formula & symmetry & system & method & lowest optical phonon at the zone centre (negative if imaginary) [cm⁻¹] \\
\hline
KCl2 & I4/mmm & on the lattice of RbCl2 & hybrid DFT (HSE06) & 31.19 \\
InPtZr & P-62m, #189 & - & hybrid DFT (HSE06) & 73.69 \\
HfNi3 & Pmmn & - & DFT (PBEsol) & 106.3 \\
Au2Nb & I4/mmm, #139 & - & vdW-DF3-opt1 & 131.2 \\
BiNiLa & F-43m, #216 & [001], [110] shear strain component = +2.4% & PET-OMat-S (machine-learned potential) & 108.7 \\
MgCdZn2Se4 & R3m & - & MACE-MPA-0 (machine-learned potential) & 32.50 \\
ordered In0.5Al2.5As2Bi & P3m1, #156 & - & DFT (PBEsol) & 12.75 \\
ordered Al0.5Ga0.5In3N3P & Cm, #8 & - & SevenNet-0 (machine-learned potential) & 46.03 \\